formula & symmetry & theory & remark & ΔE$_f$ [eV/atom] \\
\hline
Mo$_3$Cu$_2$YbO$_{12}$ & #11 & r2SCAN+U & - & -1.96 \\
Sr$_2$NaKBr$_6$ & #146 & GGA-PBEsol & - & -2.05 \\
MgGa6Sn2 & C2/m & r²SCAN & - & 0.09 \\
AuNi$_2$Y$_3$ & #123 & DFT-LDA & doubtful: it includes the strain energy of another functional's geometry & -0.50 \\
AgLaSrSSe$_2$ & #63 & HSE & - & -1.78 \\
AlIn$_4$Zn$_3$Ba$_2$ & #115 & r²SCAN & - & -0.40 \\
La3RuN & Pnma & r²SCAN & - & -0.79 \\
W$_2$CrO$_6$ & #143 & r2SCAN+U & - & -2.13 \\